Calculated properties

[r2SCAN meta-GGA] SnHg4Se3Te2 in R3m, No. 160: density = 9.008 g/cm³, mean distance to the nearest neighbour = 2.932 Å, lattice constant a = 4.193 Å, lattice constant c = 51.32 Å, mean distance from the Hg site to its 6 nearest neighbours = 2.978 Å